We ran DFT (r2SCAN) on tetragonal NpAu<sub>2</sub>Si<sub>2</sub> (#139) and found that its interband part of Im ε(ω) at a photon energy of 0.5 eV is 31, its interband part of Im ε(ω) at a photon energy of 0.75 eV is 30, its interband part of Im ε(ω) at a photon energy of 1 eV is 34, its interband part of Im ε(ω) at a photon energy of 1.25 eV is 28, its interband part of Im ε(ω) at a photon energy of 1.5 eV is 23 and its interband part of Im ε(ω) at a photon energy of 2 eV is 18.
When Hf4CuSi3 (Pmm2) is calculated with DFT (r2SCAN), the interband part of Im ε(ω) at a photon energy of 0.5 eV is 44, the interband part of Im ε(ω) at a photon energy of 0.75 eV is 23, the interband part of Im ε(ω) at a photon energy of 1 eV is 27, the interband part of Im ε(ω) at a photon energy of 1.25 eV is 25, the interband part of Im ε(ω) at a photon energy of 1.5 eV is 21 and the interband part of Im ε(ω) at a photon energy of 2 eV is 19.
We ran DFT (r2SCAN) on Tb3Ru2Ge3 (Cmcm) and found that its interband part of Im ε(ω) at a photon energy of 3 eV is 13 and its interband part of Im ε(ω) at a photon energy of 5 eV is 8.9.
When orthorhombic Nb<sub>5</sub>B<sub>2</sub>S<sub>2</sub> (#64) is calculated with DFT (r2SCAN), the interband part of Im ε(ω) at a photon energy of 0.5 eV is 82, the interband part of Im ε(ω) at a photon energy of 0.75 eV is 62, the interband part of Im ε(ω) at a photon energy of 1 eV is 42, the interband part of Im ε(ω) at a photon energy of 1.25 eV is 29, the interband part of Im ε(ω) at a photon energy of 1.5 eV is 25 and the interband part of Im ε(ω) at a photon energy of 2 eV is 20.
We ran DFT (r2SCAN) on Cr3NiSb4 (P-3m1) and found that its interband part of Im ε(ω) at a photon energy of 3 eV is 15 and its interband part of Im ε(ω) at a photon energy of 5 eV is 9.3.
When orthorhombic TbTe<sub>3</sub> (#63) is calculated with r²SCAN+rVV10, the interband part of Im ε(ω) at a photon energy of 0.5 eV is 26, the interband part of Im ε(ω) at a photon energy of 0.75 eV is 32, the interband part of Im ε(ω) at a photon energy of 1 eV is 14, the interband part of Im ε(ω) at a photon energy of 1.25 eV is 6.8, the interband part of Im ε(ω) at a photon energy of 1.5 eV is 4.2 and the interband part of Im ε(ω) at a photon energy of 2 eV is 2.2.
When tetragonal Bi<sub>2</sub>Cu<sub>2</sub>InO<sub>4</sub>S<sub>2</sub> (#139) is calculated with r²SCAN+rVV10, the interband part of Im ε(ω) at a photon energy of 3 eV is 0.94 and the interband part of Im ε(ω) at a photon energy of 5 eV is 7.1.
We ran DFT (r2SCAN) on orthorhombic Sr<sub>2</sub>Au<sub>3</sub>Al<sub>5</sub> (#72) and found that its interband part of Im ε(ω) at a photon energy of 0.5 eV is 81, its interband part of Im ε(ω) at a photon energy of 0.75 eV is 42, its interband part of Im ε(ω) at a photon energy of 1 eV is 26, its interband part of Im ε(ω) at a photon energy of 1.25 eV is 20, its interband part of Im ε(ω) at a photon energy of 1.5 eV is 19 and its interband part of Im ε(ω) at a photon energy of 2 eV is 16.
When tetragonal LaMg<sub>9</sub>Al<sub>2</sub> (#141) is calculated with DFT (r2SCAN), the interband part of Im ε(ω) at a photon energy of 3 eV is 10 and the interband part of Im ε(ω) at a photon energy of 5 eV is 1.8.
When hexagonal VAlB<sub>4</sub> (#191) is calculated with DFT (r2SCAN), the interband part of Im ε(ω) at a photon energy of 0.5 eV is 38, the interband part of Im ε(ω) at a photon energy of 0.75 eV is 38, the interband part of Im ε(ω) at a photon energy of 1 eV is 33, the interband part of Im ε(ω) at a photon energy of 1.25 eV is 28, the interband part of Im ε(ω) at a photon energy of 1.5 eV is 25 and the interband part of Im ε(ω) at a photon energy of 2 eV is 22.
We ran DFT (r2SCAN) on β-Ti3Au (Pm-3n) and found that its interband part of Im ε(ω) at a photon energy of 3 eV is 11 and its interband part of Im ε(ω) at a photon energy of 5 eV is 6.5.
We ran DFT (r2SCAN) on tetragonal Nb<sub>2</sub>CoRh (#123) and found that its interband part of Im ε(ω) at a photon energy of 3 eV is 22 and its interband part of Im ε(ω) at a photon energy of 5 eV is 14.
When Y3MgIn2 (P4/mmm) is calculated with DFT (r2SCAN), the interband part of Im ε(ω) at a photon energy of 3 eV is 11 and the interband part of Im ε(ω) at a photon energy of 5 eV is 5.4.
When La3Rh8Au (R-3m) is calculated with DFT (r2SCAN), the interband part of Im ε(ω) at a photon energy of 0.5 eV is 78, the interband part of Im ε(ω) at a photon energy of 0.75 eV is 50, the interband part of Im ε(ω) at a photon energy of 1 eV is 44, the interband part of Im ε(ω) at a photon energy of 1.25 eV is 47, the interband part of Im ε(ω) at a photon energy of 1.5 eV is 47 and the interband part of Im ε(ω) at a photon energy of 2 eV is 28.
We ran DFT (r2SCAN) on Ca2MgZn4In3 (P-4m2) and found that its interband part of Im ε(ω) at a photon energy of 0.5 eV is 57, its interband part of Im ε(ω) at a photon energy of 0.75 eV is 26, its interband part of Im ε(ω) at a photon energy of 1 eV is 16, its interband part of Im ε(ω) at a photon energy of 1.25 eV is 14, its interband part of Im ε(ω) at a photon energy of 1.5 eV is 14 and its interband part of Im ε(ω) at a photon energy of 2 eV is 22.
When orthorhombic Sc<sub>2</sub>Ni<sub>3</sub>Al<sub>5</sub> (#36) is calculated with DFT (r2SCAN), the interband part of Im ε(ω) at a photon energy of 0.5 eV is 88, the interband part of Im ε(ω) at a photon energy of 0.75 eV is 52, the interband part of Im ε(ω) at a photon energy of 1 eV is 36, the interband part of Im ε(ω) at a photon energy of 1.25 eV is 24, the interband part of Im ε(ω) at a photon energy of 1.5 eV is 22 and the interband part of Im ε(ω) at a photon energy of 2 eV is 20.
We ran DFT (r2SCAN) on rhombohedral La<sub>3</sub>Ni<sub>2</sub>Ga<sub>7</sub> (#166) and found that its interband part of Im ε(ω) at a photon energy of 0.5 eV is 60, its interband part of Im ε(ω) at a photon energy of 0.75 eV is 37, its interband part of Im ε(ω) at a photon energy of 1 eV is 31, its interband part of Im ε(ω) at a photon energy of 1.25 eV is 31, its interband part of Im ε(ω) at a photon energy of 1.5 eV is 31 and its interband part of Im ε(ω) at a photon energy of 2 eV is 27.
When BaMn3Ge2 (P63/mmc) is calculated with DFT (r2SCAN), the interband part of Im ε(ω) at a photon energy of 3 eV is 9.3 and the interband part of Im ε(ω) at a photon energy of 5 eV is 8.5.
We ran DFT (r2SCAN) on monoclinic YNi<sub>3</sub>P<sub>2</sub> (#12) and found that its interband part of Im ε(ω) at a photon energy of 3 eV is 11 and its interband part of Im ε(ω) at a photon energy of 5 eV is 8.1.
When hexagonal Ca<sub>2</sub>Au<sub>6</sub>Si<sub>3</sub> (#189) is calculated with DFT (r2SCAN), the interband part of Im ε(ω) at a photon energy of 3 eV is 6.6 and the interband part of Im ε(ω) at a photon energy of 5 eV is 6.5.
When monoclinic In<sub>4</sub>Sn<sub>2</sub>Bi<sub>5</sub> (#12) is calculated with r²SCAN+rVV10, the interband part of Im ε(ω) at a photon energy of 3 eV is 11 and the interband part of Im ε(ω) at a photon energy of 5 eV is 3.7.
When tetragonal InAlSe<sub>2</sub> (#140) is calculated with r²SCAN+rVV10, the interband part of Im ε(ω) at a photon energy of 3 eV is 4.8 and the interband part of Im ε(ω) at a photon energy of 5 eV is 11.
We ran DFT (r2SCAN) on TiPd12In3 (P4/mmm) and found that its interband part of Im ε(ω) at a photon energy of 0.5 eV is 70, its interband part of Im ε(ω) at a photon energy of 0.75 eV is 41, its interband part of Im ε(ω) at a photon energy of 1 eV is 29, its interband part of Im ε(ω) at a photon energy of 1.25 eV is 33, its interband part of Im ε(ω) at a photon energy of 1.5 eV is 43 and its interband part of Im ε(ω) at a photon energy of 2 eV is 30.
We ran DFT (r2SCAN) on orthorhombic WB and found that its interband part of Im ε(ω) at a photon energy of 3 eV is 13 and its interband part of Im ε(ω) at a photon energy of 5 eV is 13.
We ran DFT (r2SCAN) on orthorhombic BaMg<sub>2</sub>Ga<sub>3</sub> (#63) and found that its interband part of Im ε(ω) at a photon energy of 0.5 eV is 26, its interband part of Im ε(ω) at a photon energy of 0.75 eV is 32, its interband part of Im ε(ω) at a photon energy of 1 eV is 30, its interband part of Im ε(ω) at a photon energy of 1.25 eV is 34, its interband part of Im ε(ω) at a photon energy of 1.5 eV is 31 and its interband part of Im ε(ω) at a photon energy of 2 eV is 27.
When MgAu2Bi (P4/mmm) is calculated with DFT (r2SCAN), the interband part of Im ε(ω) at a photon energy of 3 eV is 15 and the interband part of Im ε(ω) at a photon energy of 5 eV is 4.3.
When monoclinic Sn<sub>6</sub>SbSe<sub>3</sub>S<sub>2</sub> (#12) is calculated with r²SCAN+rVV10, the interband part of Im ε(ω) at a photon energy of 0.5 eV is 33, the interband part of Im ε(ω) at a photon energy of 0.75 eV is 20, the interband part of Im ε(ω) at a photon energy of 1 eV is 19, the interband part of Im ε(ω) at a photon energy of 1.25 eV is 21, the interband part of Im ε(ω) at a photon energy of 1.5 eV is 28 and the interband part of Im ε(ω) at a photon energy of 2 eV is 37.
We ran DFT (r2SCAN) on cubic WNi<sub>4</sub>Ru (#216) and found that its interband part of Im ε(ω) at a photon energy of 3 eV is 23 and its interband part of Im ε(ω) at a photon energy of 5 eV is 7.0.
We ran DFT (r2SCAN) on FePd3 (P63/mmc) and found that its interband part of Im ε(ω) at a photon energy of 0.5 eV is 41, its interband part of Im ε(ω) at a photon energy of 0.75 eV is 38, its interband part of Im ε(ω) at a photon energy of 1 eV is 44, its interband part of Im ε(ω) at a photon energy of 1.25 eV is 40, its interband part of Im ε(ω) at a photon energy of 1.5 eV is 41 and its interband part of Im ε(ω) at a photon energy of 2 eV is 33.
We ran DFT (r2SCAN) on Ta5Rh4Ir (P4/mmm) and found that its interband part of Im ε(ω) at a photon energy of 0.5 eV is 40, its interband part of Im ε(ω) at a photon energy of 0.75 eV is 23, its interband part of Im ε(ω) at a photon energy of 1 eV is 16, its interband part of Im ε(ω) at a photon energy of 1.25 eV is 13, its interband part of Im ε(ω) at a photon energy of 1.5 eV is 13 and its interband part of Im ε(ω) at a photon energy of 2 eV is 24.
We ran DFT (r2SCAN) on orthorhombic SrAgGa<sub>2</sub>Si (#44) and found that its interband part of Im ε(ω) at a photon energy of 0.5 eV is 41, its interband part of Im ε(ω) at a photon energy of 0.75 eV is 23, its interband part of Im ε(ω) at a photon energy of 1 eV is 17, its interband part of Im ε(ω) at a photon energy of 1.25 eV is 17, its interband part of Im ε(ω) at a photon energy of 1.5 eV is 19 and its interband part of Im ε(ω) at a photon energy of 2 eV is 18.
When trigonal LaScPt<sub>2</sub>Sn<sub>2</sub> (#164) is calculated with DFT (r2SCAN), the interband part of Im ε(ω) at a photon energy of 0.5 eV is 15, the interband part of Im ε(ω) at a photon energy of 0.75 eV is 24, the interband part of Im ε(ω) at a photon energy of 1 eV is 22, the interband part of Im ε(ω) at a photon energy of 1.25 eV is 22, the interband part of Im ε(ω) at a photon energy of 1.5 eV is 16 and the interband part of Im ε(ω) at a photon energy of 2 eV is 14.